orthorhombic Ca₆CuZn₅ (space group Cmmm) by r2SCAN → closest Ca–Cu contact distance 3.11 Å, closest Ca–Zn contact distance 3.11 Å
tetragonal Nb₃VW₄ (space group P4/mmm) by r2SCAN → plasma frequency 7.48 eV, vF,rms 7.28 ×10⁵ m/s, resistivity–mean free path product (ρλ) 7.12 ×10⁻¹⁶ Ω m², lowest free-carrier plasma energy 6.67 eV, plasma frequency along the direction where it is highest 7.86 eV, resistivity–mean free path product along the best axis 6.39 ×10⁻¹⁶ Ω m²